{"compound": "MgGa₂HfO₆", "space_group": "R3", "method": "r²SCAN", "average volume per atom [Å3/atom]": 10.5}
{"compound": "HfVF₆", "space_group": "Fm3̄m", "method": "a test of r2SCAN+U's magnetic order (no splitting calculated)", "remark": "not an altermagnet", "HSE06 mean altermagnetic band splitting [eV]": 0.000}
{"compound": "Ta₂Ni₇", "space_group": "C2/m", "method": "r²SCAN", "stiffness matrix element C44 [GPa]": 123, "stiffness matrix element C55 [GPa]": 44.9, "stiffness matrix element C66 [GPa]": 124, "stiffness matrix element C15 [GPa]": -26.4, "stiffness matrix element C25 [GPa]": 38.7, "stiffness matrix element C35 [GPa]": -2.2}
{"compound": "BaAl₂Ge₂", "space_group": "I4/mmm", "method": "r²SCAN", "⟨ε2^inter⟩ (800–2500 nm)": 9.4}